First-principles data

PtSeO3 (P21/m, monoclinic) / r2SCAN+rVV10 / electron mass (at 17° from a) 1.0 m_e / electron mass (along b) 2.5 m_e / electron mass (at 17° from the normal to the ab plane) 4.7 m_e
ZrPtZn (P-62m, hexagonal) / DFT-PBEsol / volume 17.0 Å³/atom
Sr5Pu3O12 (Amm2, orthorhombic) / r2SCAN+U / energy above hull 3 meV/atom / density 7.15 g/cm³
UBiSb (P4/nmm, tetragonal) / r2SCAN+rVV10 / sizes of spin moments (with spin-orbit coupling, U) 2.21 μB
ordered W0.5Mo0.5Ru (Pmmm, orthorhombic) / DFT-HSE06 (remark: doubtful: it includes the strain energy of another functional's geometry) / formation energy 0.09 eV/atom
Ba2NiH4 (C2/c) / DFT-r2SCAN / electrons per atom (filled shells, Ba 5p) 6.0 / band centre from the valence band top (filled shells, Ba 5p) -13.80 eV / electrons per atom (filled shells, Ni 3d) 9.1 / band centre from the valence band top (filled shells, Ni 3d) -1.10 eV / electrons per atom (filled shells, H 1s) 1.5 / band centre from the valence band top (filled shells, H 1s) -4.16 eV
NaBaY(BO3)2 (R-3) / r2SCAN shifted to the HSE06 gap / refractive index at long wavelengths 1.70 / electronic permittivity 2.90 / refractive index at 589 nm 1.72 / birefringence at long wavelengths 0.047 / birefringence at 589 nm 0.049 / Abbe number 56
Mg8ZnIn5 (I-4, tetragonal) / DFT-r2SCAN / permittivity at 633 nm (ε1) -31 / permittivity at 633 nm (ε2) 19